{"compound": "Mn2NiZn3", "space_group": "P4/mmm", "method": "DFT-PBEsol", "remark": "another spin order may be lower", "net moment per formula unit [μB]": 5.65}
{"compound": "monoclinic V2La5O12", "space_group": "C2", "method": "r2SCAN+U", "remark": "the magnetic order is undecided", "net moment per formula unit [μB]": 1.00}
{"compound": "cubic Bi2Rb", "space_group": "Fd-3m", "method": "r2SCAN+rVV10", "net moment per formula unit [μB]": 0.00}
{"compound": "Zn3CoN", "space_group": "P4/mmm", "method": "DFT-PBEsol", "remark": "another spin order may be lower", "net moment per formula unit [μB]": 0.61}
{"compound": "triclinic Ni2CoB", "space_group": "P1", "method": "HISS", "remark": "another spin order may be lower", "net moment per formula unit [μB]": 2.80}
{"compound": "rock-salt YbP", "method": "r2SCAN+rVV10", "remark": "in its own antiferromagnetic order", "net moment per formula unit [μB]": 0.00}
{"compound": "Cu2SnTe2Se", "space_group": "Imm2", "method": "r2SCAN+rVV10", "net moment per formula unit [μB]": 0.00}
{"compound": "orthorhombic NaGe3N4", "space_group": "Aea2", "method": "r2SCAN+rVV10", "net moment per formula unit [μB]": 0.00}
{"compound": "rhombohedral NiFe2V", "space_group": "R-3m", "method": "DFT-PBE", "net moment per formula unit [μB]": 2.83}
{"compound": "tetragonal Co2KS2", "space_group": "I4/mmm", "method": "DFT (r2SCAN)", "remark": "the magnetic order is undecided", "net moment per formula unit [μB]": 0.00}
{"compound": "orthorhombic Bi2Os", "space_group": "Pnnm", "method": "DFT (r2SCAN)", "net moment per formula unit [μB]": 0.00}
{"compound": "tetragonal Hg3Re4Nb4Ti4", "space_group": "I4/mmm", "method": "DFT (r2SCAN)", "net moment per formula unit [μB]": 0.00}
{"compound": "orthorhombic Pt2AcGe", "space_group": "Cmcm", "method": "DFT (LDA)", "net moment per formula unit [μB]": 0.00}
{"compound": "monoclinic BeZn4O5", "space_group": "P21/c", "method": "DFT (r2SCAN)", "net moment per formula unit [μB]": 0.00}
{"compound": "NiAs-type MgTe", "space_group": "P63/mmc", "method": "r2SCAN+rVV10", "net moment per formula unit [μB]": 0.00}
{"compound": "Dy3P2Se", "space_group": "P-3m1", "method": "DFT (r2SCAN)", "remark": "4f moments left out", "net moment per formula unit [μB]": 0.00}
{"compound": "VIrSi", "space_group": "P-6m2", "method": "DFT (r2SCAN)", "net moment per formula unit [μB]": 0.00}
{"compound": "C15 Fe2Gd", "space_group": "Fd-3m", "method": "DFT (r2SCAN)", "net moment per formula unit [μB]": 3.44}
{"compound": "tetragonal CoPtFe2", "space_group": "I4/mmm", "method": "DFT (LDA)", "net moment per formula unit [μB]": 6.81}
{"compound": "rhombohedral AlCr3Mn2Se8", "space_group": "R-3m", "method": "DFT (r2SCAN)", "net moment per formula unit [μB]": 19.00}
{"compound": "LuRhO3", "space_group": "Pnma", "method": "DFT (r2SCAN)", "net moment per formula unit [μB]": 0.00}
{"compound": "CoCrO3", "space_group": "Pnma", "method": "r2SCAN+U", "net moment per formula unit [μB]": 1.0}
{"compound": "LaNF2", "space_group": "Immm", "method": "r2SCANh", "net moment per formula unit [μB]": 0.00}
{"compound": "rhombohedral PtLi2I6", "space_group": "R-3", "method": "optB86b-vdW", "net moment per formula unit [μB]": 0.00}
{"compound": "hexagonal Sn4TlBa", "space_group": "P6/mmm", "method": "r2SCAN+rVV10", "net moment per formula unit [μB]": 0.00}
{"compound": "tetragonal RuCoSmCaSi2", "space_group": "P4/nmm", "method": "DFT (r2SCAN)", "remark": "4f moments left out", "net moment per formula unit [μB]": 1.3}
{"compound": "Heusler MnCo2Sb", "space_group": "Fm-3m", "method": "DFT-PBEsol", "net moment per formula unit [μB]": 5.93}
{"compound": "orthorhombic Rb2S", "space_group": "Pnma", "method": "vdW-DF-cx", "net moment per formula unit [μB]": 0.00}
{"compound": "orthorhombic RhCe", "space_group": "Cmcm", "method": "DFT-PBE", "net moment per formula unit [μB]": 0.00}
{"compound": "orthorhombic IrRhFe", "space_group": "Amm2", "method": "DFT (r2SCAN)", "net moment per formula unit [μB]": 0.00}
{"compound": "hexagonal RbCdNO3Cl2", "space_group": "P63/mmc", "method": "r2SCAN+rVV10", "net moment per formula unit [μB]": 0.00}
{"compound": "orthorhombic U3RbO9", "space_group": "Cmmm", "method": "r2SCAN+U", "net moment per formula unit [μB]": 0.00}